We ran r2SCAN+rVV10 on rhombohedral SrRh (R3̄m) and found that its energy above the ground-state hull is 48 meV per atom, its energy of cohesion is 4.06 eV/atom, its DOS at the Fermi level is 0.86 per eV per atom, its unrenormalized Sommerfeld coefficient γ0 is 4.06 mJ/(mol K²) and its crystallographic density Dx is 4.87 g/cm3.
We ran r2SCAN+U+rVV10 on monoclinic CrAmI₆ (C2/m) and found that its energy above the ground-state hull is 68 meV per atom, its DOS at the Fermi level is 0.11 per eV per atom, its unrenormalized Sommerfeld coefficient γ0 is 2.16 mJ/(mol K²), its crystallographic density Dx is 5.41 g/cm3 and its spin-orbit-corrected formation energy per atom is -0.892 eV/atom.
We ran r2SCAN on Y3Zr3NbN8 (R-3m) and found that its energy above the ground-state hull is 54 meV per atom, its energy of cohesion is 6.73 eV/atom, its DOS at the Fermi level is 0.17 per eV per atom, its unrenormalized Sommerfeld coefficient γ0 is 6.0 mJ/(mol K²) and its crystallographic density Dx is 6.10 g/cm3.
We ran r2SCAN on trigonal Hf₃Co₈In (P3m1) and found that its energy above the ground-state hull is 44 meV per atom, its energy of cohesion is 5.16 eV/atom, its DOS at the Fermi level is 0.95 per eV per atom, its unrenormalized Sommerfeld coefficient γ0 is 26.9 mJ/(mol K²), its crystallographic density Dx is 11.36 g/cm3 and its spin-orbit-corrected formation energy per atom is -0.222 eV/atom.